Within r2SCAN+rVV10, La3InTe6 (space group P-1) is found to have a wavenumber of the lowest optical phonon at the Γ point of 33 cm^-1, a top of the phonon spectrum at Γ with the LO–TO correction applied of 182 cm^-1 and an average polar-mode frequency ⟨ω⟩ of 96 cm^-1.